At the PBEsol level, rhombohedral LuCaS<sub>2</sub> in #166 shows a volume of the conventional unit cell (hexagonal axes) of 242.2 Å³ and a number of atoms in the cell of 12. According to PBEsol, Rb2K2HClBr2 in P2/m has a volume of the conventional unit cell (Z = 1) of 269.0 Å³. At the MACE-MPA-0 (machine-learned potential) level, tetragonal NbSiC<sub>2</sub> in #115 shows a volume of the conventional unit cell of 48.72 Å³ and a number of atoms in the cell of 4. At the r2SCAN+U level, monoclinic V<sub>3</sub>MnO<sub>8</sub> in #5 shows a volume of the conventional unit cell of 549.4 Å³ and a number of atoms in the cell of 24. According to PET-OMAD-S (machine-learned potential), NbZrTa2Si2 in I4mm has a volume of the conventional unit cell of 204.9 Å³ and a number of formula units Z of 2. According to r2SCAN+D4, α-UB<sub>2</sub>C has a volume of the conventional unit cell of 84.94 Å³, a number of atoms in the cell of 8 and a volume per atom of 10.62 Å³. At the r2SCAN+rVV10 level, orthorhombic Cd<sub>3</sub>Cs<sub>2</sub>S<sub>4</sub> in #62 shows a volume of the conventional unit cell of 1041 Å³ and a number of atoms in the cell of 36. At the r2SCAN level, tetragonal In<sub>2</sub>ZnY<sub>3</sub> in #123 shows a volume of the conventional unit cell (6 atoms) of 150.8 Å³. According to HSE12s, cubic RuCr<sub>2</sub> in #227 has a volume of the conventional unit cell (24 atoms) of 280.1 Å³. According to r2SCAN, orthorhombic AuCaBaCl<sub>2</sub>F<sub>3</sub> in #67 has a volume of the conventional unit cell (32 atoms) of 661.4 Å³ and a volume per atom of 20.67 Å³. At the r2SCAN level, kotulskite (PdTe) in P63/mmc shows a volume of the conventional unit cell of 86.92 Å³, a number of atoms in the cell of 4 and a volume per atom of 21.73 Å³. At the r2SCAN level, tetragonal HfP<sub>4</sub>S<sub>12</sub> in #88 shows a volume of the conventional unit cell (Z = 4) of 1609 Å³. At the MACE-MPA-0 (machine-learned potential) level, Cr2N2NbW in P4/nmm shows a volume of the conventional unit cell of 131.7 Å³, a number of atoms in the cell of 12 and a volume per atom of 10.98 Å³. At the PBE level, Cd3SSe2 in Cmc21 shows a volume of the conventional unit cell (Z = 4) of 684.9 Å³ and a volume per atom of 28.54 Å³. At the PET-MAD-S 1.6 (machine-learned potential) level, hexagonal ZrN in #194 shows a volume of the conventional unit cell (4 atoms) of 50.27 Å³. At the r2SCAN+rVV10 level, Si2O3F2 in P213 shows a volume of the conventional unit cell of 345.8 Å³, a number of atoms in the cell of 28 and a volume per atom of 12.35 Å³. At the MACE-MPA-0 (machine-learned potential) level, Ru4IrPtNi2Al8 in Fmm2 shows a volume of the conventional unit cell (64 atoms) of 854.0 Å³. At the r2SCAN+rVV10 level, MgHg3O4 in C2 shows a volume of the conventional unit cell of 2304 Å³, a number of atoms in the cell of 160 and a volume per atom of 14.40 Å³. At the SevenNet-l3i5 (machine-learned potential) level, monoclinic Zn<sub>6</sub>Au<sub>2</sub>Ir in #12 shows a volume of the conventional unit cell of 273.7 Å³ and a number of atoms in the cell of 18. At the AM05 level, rhombohedral In<sub>4</sub>ZnCdO<sub>8</sub> in #160 shows a volume of the conventional unit cell (hexagonal axes, 42 atoms) of 569.0 Å³. At the BLYP level, monoclinic Sn<sub>2</sub>Pb<sub>3</sub>CdS<sub>6</sub> in #6 shows a volume of the conventional unit cell of 344.9 Å³, a number of formula units Z of 1 and a volume per atom of 28.74 Å³. According to PET-OMAD-S (machine-learned potential), In4P3As in R3m has a volume of the conventional unit cell (hexagonal axes) of 626.2 Å³ and a number of formula units Z of 3. According to BEEF-vdW, monoclinic SnAu<sub>2</sub>BaTe<sub>2</sub>Se<sub>2</sub> in #5 has a volume of the conventional unit cell of 552.9 Å³, a number of formula units Z of 2 and a volume per atom of 34.56 Å³. According to r2SCAN+rVV10, tetragonal Al<sub>2</sub>RaSe<sub>4</sub> in #97 has a volume of the conventional unit cell (Z = 2) of 417.1 Å³. According to r2SCAN, Cs2GaO2 in Ibam has a volume of the conventional unit cell (20 atoms) of 1002 Å³. According to HSEsol, hexagonal Cu<sub>2</sub>Ru<sub>3</sub>Ba in #191 has a volume of the conventional unit cell (Z = 1) of 99.80 Å³ and a volume per atom of 16.63 Å³. According to MACE-MPA-0 (machine-learned potential), monoclinic Fe<sub>7</sub>TiZr in #8 has a volume of the conventional unit cell of 239.5 Å³ and a number of formula units Z of 2. At the LC-ωPBE level, orthorhombic Zn<sub>3</sub>SeTe<sub>2</sub> in #21 shows a volume of the conventional unit cell (Z = 2) of 275.7 Å³. At the r2SCAN level, orthorhombic Au<sub>4</sub>Zr in #62 shows a volume of the conventional unit cell of 361.4 Å³ and a number of formula units Z of 4. According to PBEsol, Ti6AlSn in P4/mmm has a volume of the conventional unit cell (Z = 1) of 133.6 Å³ and a volume per atom of 16.70 Å³. At the r2SCAN+rVV10 level, FeTa2S6 in C2/m shows a volume of the conventional unit cell (Z = 2) of 346.1 Å³. According to PBE, tetragonal Zn<sub>4</sub>TeSe<sub>2</sub>O in #111 has a volume of the conventional unit cell (8 atoms) of 173.3 Å³ and a volume per atom of 21.66 Å³.